## InZrSe2 [C2/m]
r2SCAN+rVV10 results
In 5s orbital occupancy per atom: 1.6
indium 5s band centre (filled states only, Fermi level at zero): -4.34 eV
In 5p orbital occupancy per atom: 1.3
Zr 4d orbital occupancy per atom: 2.8
Se 4p orbital occupancy per atom: 4.5
selenium 4p band centre (filled states only, Fermi level at zero): -3.72 eV